DFT results

With r2SCAN+rVV10 with HSE06 band edges, we obtain for P3121 Te(10-10) on P63/mmc InSe(0001) a band offset VBM(Te) − VBM(InSe) of 0.922 eV and a band offset CBM(Te) − CBM(InSe) of 0.212 eV.